First-principles data

| crystal | space group | method | Drude plasma frequency [eV] |
|---|---|---|---|
| Au3Cs2 | R-3m | r2SCAN, from the optical spectrum | 4.01 |